Computed values

When Rb2ThF6 (P-62m) (at 300 K) is calculated with DFT-r2SCAN, the intragranular κ_lat along the a axis (grain size 100 nm) is 1.1 W/m-K, the κ_L along b in a single 100 nm grain is 1.1 W/m-K and the c-axis lattice thermal conductivity of a single 100 nm grain is 2.8 W/m-K. We ran DFT-r2SCAN on PtTi (P213) (on the lattice of PtAl) and found that its average nearest-neighbor distance ⟨d_NN⟩ is 2.592 angstrom and its mean Ti-site bond distance (CN = 7) is 2.610 angstrom. We ran DFT-r2SCAN on a ZrGe2/CdZnTe2(001) stack and found that its interfacial energy per unit area (γ_int) is 0.37 J m⁻². We ran DFT-r2SCAN on the (101) surface of Pd2Be (I4/mmm) (ending in Pd over Be) and found that its outward relaxation of surface Pd atoms relative to the slab center is -0.10 angstrom. When Bi12GeO20(110) [I23] deposited on In2O3(110) [Ia-3] is calculated with r2SCAN+rVV10 with HSE06 band edges, the valence band offset ΔE_v (positive if lower in the substrate) is 1.01 eV. We ran DFT-r2SCAN on GaRhTaO6 (P42nm) and found that its volume per atom is 10.7 Å3/atom. When Ca2Ir (C2/m) is calculated with DFT-r2SCAN, the average volume of calcium atoms by Bader partitioning is 16.4 Å³ and the average volume of iridium atoms by Bader partitioning is 44.8 Å³. When HfZrSiP (R3m) (on the lattice of HfZrAsP) is calculated with DFT-PBEsol, the DOS near E_F (about ±0.2 eV) is 0.703 states/eV per atom, the mean carrier speed at the Fermi energy is 2.962 10⁵ m/s, the Drude plasma energy ħω_p averaged over directions is 3.230 eV, the ab-plane unscreened plasma frequency is 3.076 eV, the Drude plasma energy ħω_p along the c axis is 3.516 eV and the direction-averaged resistivity scaling figure of merit (ρ_0λ) is 15.76 10⁻¹⁶ Ω m². We ran r2SCAN with HSE06 band edges on a PtIn2/Ge(100) stack (remark: this method failed its lab check) and found that its E_c − E_F at the interface is 0.72 eV and its E_F − E_v at the interface is -0.06 eV. When Hf3Ni2Rh2As4 (Pm) is calculated with DFT-r2SCAN, the elastic stiffness C11 is 219 GPa, the elastic stiffness C12 is 113 GPa, the elastic stiffness C13 is 113 GPa, the elastic stiffness C22 is 224 GPa, the elastic stiffness C23 is 127 GPa and the elastic stiffness C33 is 251 GPa. We ran DFT-r2SCAN on LaFeGeN (P4/nmm) and found that its ε′(633 nm) is 9.1 and its ε″(633 nm) is 11. When a (010) film of Ca2PtP (about 9 Å thick (on the ordered crystal's own axes), with Ba for the outermost Ca) is calculated with DFT-HSE06, the computed band gap is 0.00 eV.